First-principles data

SrPdSn2 [Cmcm] was studied in HSE06, where its Debye temperature from elastic wave velocities equals 219.3 K.

RhRu4Ni3 [P2/m] was studied in PBEsol, where its Debye temperature from elastic wave velocities equals 519.2 K.

V4Pt [C2/m] was studied in PBEsol, where its Debye temperature from elastic wave velocities equals 395.9 K.

Within rVV10, Au<sub>2</sub>P<sub>2</sub>Se<sub>3</sub>O [No. 8] is found to have a Debye temperature from elastic wave velocities of 162.6 K.

In<sub>3</sub>GaN<sub>2</sub>SbAs [No. 8] was studied in SevenNet-0 (machine-learned potential) (remark: doubtful: it relaxed to a cell whose proportions differ from the given one's by over 8%), where its Debye temperature from elastic wave velocities equals 159.7 K.

WMoRu2 [P4/mmm] was studied in PBEsol, where its Debye temperature from elastic wave velocities equals 421.0 K.

Within MACE-MPA-0 (machine-learned potential), Lu2NiIrAl4 [No. 38] (superlattice with 1/1 periodicity) is found to have a Debye temperature from elastic wave velocities of 324.5 K.

Within PET-MAD-S 1.6 (machine-learned potential), HfZrAg [I4mm] is found to have a Debye temperature from elastic wave velocities of 260.5 K.

Within PET-OMat-S (machine-learned potential), the indium sulfide In<sub>3</sub>S<sub>4</sub> [No. 12] is found to have a Debye temperature from elastic wave velocities of 247.4 K.

Within PBEsol, Ti5Pt [C2/m] (on the lattice of V5Pt) is found to have a Debye temperature from elastic wave velocities of 297.1 K.

Within PBEsol, TlNaCdSnS<sub>4</sub> [No. 82] is found to have a Debye temperature from elastic wave velocities of 150.9 K.

Within PBEsol, NbWAl [Fmm2] is found to have a Debye temperature from elastic wave velocities of 394.4 K.

Mg<sub>6</sub>Te<sub>5</sub>Se [No. 12] was studied in HSE06, where its Debye temperature from elastic wave velocities equals 305.0 K.

Within PBEsol, BaSrZnN2 [I4mm] is found to have a Debye temperature from elastic wave velocities of 286.9 K.

the hafnium selenide Hf<sub>2</sub>Se<sub>3</sub> [No. 12] was studied in PBEsol, where its Debye temperature from elastic wave velocities equals 267.4 K.

intermetallic Nb<sub>4</sub>Co<sub>3</sub> [No. 191] was studied in PBEsol, where its Debye temperature from elastic wave velocities equals 485.0 K.

K<sub>2</sub>CaGe<sub>2</sub>S<sub>4</sub> [No. 12] was studied in r2SCAN, where its Debye temperature from elastic wave velocities equals 256.4 K.

Within SevenNet-l3i5+D3(BJ) (machine-learned potential), ordered MgGeP<sub>1.5</sub>As<sub>0.5</sub> [No. 5] is found to have a Debye temperature from elastic wave velocities of 311.6 K.

the lanthanum aluminum silver sulfide LaAl<sub>4</sub>AgS<sub>8</sub> [No. 160] was studied in PBEsol, where its Debye temperature from elastic wave velocities equals 385.1 K.

Within r2SCAN, the hafnium tin oxide HfSnO<sub>4</sub> [No. 14] is found to have a Debye temperature from elastic wave velocities of 513.4 K.

Within PBEsol, the yttrium scandium indium nitride YScIn<sub>2</sub>N<sub>4</sub> [No. 166] is found to have a Debye temperature from elastic wave velocities of 533.1 K.

Within PBEsol, ScIr2CuB2 [Cmmm] is found to have a Debye temperature from elastic wave velocities of 439.7 K.

intermetallic Be<sub>2</sub>Nb [No. 191] was studied in PBEsol, where its Debye temperature from elastic wave velocities equals 724.5 K.

Within PBEsol, ordered Mg<sub>0.5</sub>Hg<sub>0.25</sub>Zn<sub>0.25</sub>Se [No. 160] is found to have a Debye temperature from elastic wave velocities of 202.6 K.